Simulation summary

AuGaS2 in R-3m, no. 166, at T = 300 K | r2SCAN | cubic anharmonic force as a percentage of the harmonic force at classical thermal displacements 17 | percentage contribution of four-phonon processes to the scattering of heat-carrying phonons 16 | 100 × κ_C/(κ_P + κ_C) 2
melt-quenched amorphous Te33.33O66.67 (at.%), interstitial Na atom, mean of the individual site values | r2SCAN (remark: the same calculation in HSE06 failed its lab check; a learned potential made the glass) | (+/0) CTL above the VBM 2.52 eV
SrPtH4 in Immm, (001) surface, 7.0 Å film | r2SCAN | E_surf 0.3 J m-2
Sc3WN5 in C2/m, no. 12 | r2SCAN | calculated lowest direct bandgap 1.78 eV
Y5S4 in R-3m, no. 166 | r2SCAN | reflectivity at 450 nm 31 % | reflectivity at 550 nm 61 % | reflectivity at 633 nm 71 % | reflectivity at 650 nm 72 %
Y4PdZn in F-43m, no. 216 | r2SCAN | absorption cross section per particle volume (C_abs/V) for a small sphere immersed in water, 400 to 700 nm 20 μm²/μm³ | absorption cross section per particle volume (C_abs/V) for a small sphere immersed in water, 700 to 1350 nm 5.8 μm²/μm³
Ge2Sb2TeSe2S2 in P-3m1, no. 164 | HSE06+D3 | calculated bandgap energy 0.9 eV
MgRhPtIn in F-43m, no. 216 | r2SCAN | reflectivity at 450 nm 47 % | reflectivity at 550 nm 46 % | reflectivity at 633 nm 54 % | reflectivity at 650 nm 55 %
CaCoFeF6 in P42nm | r2SCAN+U | magnetic Curie temperature 31 K | T_MFA 50 K | paramagnetic Curie–Weiss temperature -47 K | bandwidth of the spin-wave dispersion 8.6 meV | spin wave stiffness D 97 meV Å² | exchange stiffness constant A_ex 0.33 pJ/m
Li3Fe2TiO6 in P-1 | r2SCAN+U | electron DOS effective mass 7.8 mₑ | conduction band effective density of states N_c at 300 K 5.4e+20 cm⁻³ | separation between the lowest conduction band and the next one of the same spin 0.00 eV | hole density-of-states effective mass 31 mₑ | hole effective density of states (Nv) at 300 K 4.3e+21 cm⁻³ | separation of the two highest valence bands in the VBM spin channel 0.68 eV
Y3MgN in R-3c | r2SCAN | average interband ε₂ between 800 and 2500 nm 20
Zr4BN3 in Pm-3m, no. 221 | SCAN | average DOS within approximately ±0.2 eV of the Fermi level 0.310 states/eV per atom
La6MnSb15 in Imm2, no. 44 | r2SCAN+rVV10 | number of electrons in occupied 5s states per Sb atom 1.6 | Sb 5s-band center vs. E_F (occupied states) -9.09 eV | number of electrons in occupied 5p states per Sb atom 3.4 | Sb 5p-band center vs. E_F (occupied states) -2.51 eV
MgZnS2 in Pmc2_1, no. 26, Mg-on-Zn antisite | DD-RSH-CAM (remark: further charges may be stable) | (2+/0) CTL above the VBM 0.13 eV | (2+/0) CTL below the CBM 4.67 eV
Y3Ag5Zn6 in Immm, no. 71 | r2SCAN | L* value 84 | a* value 2 | b* 6 | chroma (C*_ab) 6
Ti (10-10) [P6_3/mmc]/SiC (110) [F-43m] stack | r2SCAN+rVV10 | closest atomic contact across the interface 2.13 Å | dipole potential step across the interface -0.983 eV